compound	space group	system	method	remark	result
Hf3Zr3As3P2N	Cm	-	r2SCAN+SOC	-	mean atomic volume 17.9 A^3/atom
CsTmBeSe$_{3}$ (cesium thulium beryllium selenide)	P2$_{1}$/m	-	r2SCAN+rVV10	-	electron effective mass 0.54 m0
KNdCdTe$_{3}$ (potassium neodymium cadmium telluride)	Cmcm	-	r²SCAN	-	E$_{form}$ -1.29 eV atom⁻¹
TeSe2	P-3m1	-	HSE06+D3	-	computed energy band gap 0.06 eV
antiperovskite K$_{3}$OBr	-	-	GGA-PBEsol	-	frequency of the lowest Γ-point optical mode (negative values denote imaginary frequencies) 50.35 cm⁻¹
bixbyite In2O3	Ia-3	Ge on In's site next to Mg on In's site	HSE	-	net magnetic moment of the defect with charge +1 1 Bohr magnetons; net magnetic moment of the defect with charge 0 0 Bohr magnetons
C$_{2}$H$_{12}$Br$_{4}$HgN$_{2}$O	P2$_{1}$/m	-	r2SCAN+rVV10	-	EFG tensor eigenvalue V$_{zz}$ for N 1.76 ×10²¹ V/m²; EFG asymmetry parameter η at the N site 0.32; N NQCC (absolute value) 0.869 MHz; highest ν$_{NQR}$(N) 0.722 MHz; EFG tensor eigenvalue V$_{zz}$ for C 4.17 ×10²¹ V/m²; EFG asymmetry parameter η at the C site 0.38
body-centered cubic Na (110)/hexagonal Ru$_{2}$B$_{3}$ (10$\bar{1}$0) interface	-	-	r2SCAN+rVV10	-	work of separation (WoS) 1.69 J m⁻²; smallest cross-interface atomic separation 2.75 Å; work function of Na minus that of Ru$_{2}$B$_{3}$ -2.13 eV
Ba3Cd2Sb4	C2/m	holes	r2SCAN + SOC	The undoped crystal's own electrons and holes change the coefficient by 10 μV/K or more up to 10²⁰ per cm³ at 300 K, up to 10²⁰ at 600 K and up to 10²¹ at 900 K, and the second set's often at heavier doping and lower temperature too. Those values, of which some even have their sign reversed, hang on the overlap, and on giving electrons and holes the same relaxation time. r2SCAN can close a real gap. HSE06 gives these bands no gap	Seebeck coefficient S at T = 900 K and doping concentration 1e+18 cm⁻³ -14 μV K⁻¹; Seebeck coefficient S at T = 900 K and doping concentration 1e+19 cm⁻³ -13 μV K⁻¹; Seebeck coefficient S at T = 900 K and doping concentration 1e+20 cm⁻³ -1 μV K⁻¹; Seebeck coefficient S at T = 900 K and doping concentration 1e+21 cm⁻³ 34 μV K⁻¹
CaInGa6	Pmm2	-	r²SCAN	-	interband part of Im ε(ω) at a photon energy of 0.5 eV 118; interband part of Im ε(ω) at a photon energy of 0.75 eV 89; interband part of Im ε(ω) at a photon energy of 1 eV 89; interband part of Im ε(ω) at a photon energy of 1.25 eV 61; interband part of Im ε(ω) at a photon energy of 1.5 eV 49; interband part of Im ε(ω) at a photon energy of 2 eV 32
Sn$_{4}$Ge$_{2}$SeTe$_{5}$	P3m1	-	GGA-PBEsol	-	frequency of the lowest Γ-point optical mode (negative values denote imaginary frequencies) 31.49 cm⁻¹
(100) La$_{3}$CuO$_{2}$S$_{3}$ surface	Pnma	outermost layer S, subsurface LaO	r²SCAN	-	direction-averaged surface stress (tensile positive) 0.4 N/m